Simulation summary

Co1 N1 Sc3 in Pm-3m, cubic was studied in r2SCAN, where its lowest Γ-point phonon frequency excluding acoustic modes (imaginary reported as negative) equals 131.1 1/cm.